First-principles data

- Tm<sub>2</sub>O<sub>2</sub>(CN<sub>2</sub>) (P-3m1), at a temperature of 600 K: r2SCAN a-axis lattice thermal conductivity 4.5 W/m-K, b-axis lattice thermal conductivity 4.5 W/m-K, κ<sub>ph</sub> ∥ c 3.1 W/m-K
- Sr<sub>2</sub>RhIr<sub>3</sub>Sb<sub>4</sub> (strontium rhodium iridium antimonide) (P-4m2): r2SCAN strontium 4d density of states at the Fermi energy per eV per strontium atom 0.32, rhodium 4d density of states at the Fermi energy per eV per rhodium atom 0.63, iridium 5d density of states at the Fermi energy per eV per iridium atom 0.45, antimony 5s density of states at the Fermi energy per eV per antimony atom 0.020, antimony 5p density of states at the Fermi energy per eV per antimony atom 0.30
- BaFe<sub>2</sub>I<sub>8</sub> (barium iron iodide) (C2/m): r2SCAN+U+rVV10 E<sub>hull</sub> 110 meV/atom, mass per unit volume 4.37 g/cm^3, SOC-corrected formation energy -0.686 eV/atom
- In<sub>3</sub>Se<sub>3</sub>S (R-3m): SCAN (remark: doubtful: it includes the strain energy of another functional's geometry) heat of formation -0.6 eV/atom
- Nb<sub>3</sub>CrB<sub>7</sub> (niobium chromium boride) (Cmcm): r2SCAN bulk elastic modulus 284 GPa
- La2Ti4O11 (C2/c), (001) surface, ending in 2 O over LaTiO, from the bulk band edges: r2SCAN valence band maximum below the vacuum level 6.5 eV
- Hf2Ru5AlB2 (P4/mbm): r2SCAN interband ε<sub>2</sub> averaged over 800–2500 nm 31
- Ca-Ni-Zn compound Ca<sub>3</sub>Ni<sub>7</sub>Zn<sub>2</sub> (R-3m): r2SCAN dimensionless electron–phonon coupling (EPC) strength λ 0.23, share of the total EPC constant due to the three lowest-frequency phonon branches 12 %, superconducting transition temperature 0.00 K, anisotropic T<sub>c</sub> 0.00 K, Sommerfeld constant γ including the electron-phonon factor (1 + λ) 26 mJ/(K² mol of formula units), N(E<sub>F</sub>) for both spins 0.74 per eV per atom
- BaSn<sub>0.25</sub>Nb<sub>0.75</sub>O<sub>3</sub> (Pm-3m), statistically disordered mixed crystal: r2SCAN alloy mixing energy E<sub>mix</sub> 19.1 meV/atom, regular solution parameter Ω 0.510 eV per shared site, net spin magnetization 0.03 μ_B/atom, mass per unit volume 6.80 g/cm^3, departure of the cell volume from Vegard's law (positive if larger) 0.2 %
- Heusler Ni<sub>2</sub>TaGa: r2SCAN ε<sub>1</sub> at 633 nm 13, optical dielectric constant (imaginary part, 633 nm) 11
- C<sub>16</sub>H<sub>12</sub>BrMnN<sub>2</sub>O<sub>3</sub>S (P-1): r2SCAN+rVV10 mean net atomic charge of Br from Bader analysis -0.59 e
- Y-Mg-Ga compound Y<sub>5</sub>MgGa<sub>4</sub> (P4/mmm): r2SCAN reflectivity at 450 nm 62 %, reflectivity at 550 nm 61 %, reflectivity at 633 nm 62 %, reflectivity at 650 nm 61 %
- Mg<sub>3</sub>Mn<sub>2</sub>O<sub>5</sub> (magnesium manganese oxide) (R-3m), double counting: following, bands: pbesol, kelvin: 600: PBEsol+DMFT at 600 K with no U on the anions, paramagnetic PM-state E<sub>gap</sub> (DMFT) 2.4 eV, largest persistent on-site moment along one axis in the paramagnetic DMFT solution 4.79 Bohr magnetons, maximum DMFT instantaneous local moment √⟨m_z²⟩ 4.81 Bohr magnetons
- HfSn<sub>2</sub>O<sub>6</sub> (hafnium tin oxide) (Pnnm): PBEsol heat of formation -2.3 eV/atom
- CeWO4Cl (Pc), on the r2SCAN+U structure: LC-ωPBE calculated minimum direct band gap 8.73 eV
- Ga<sub>2</sub>AsSb (001) with a GdB<sub>6</sub> overlayer: r2SCAN interfacial energy σ 0.67 J/m2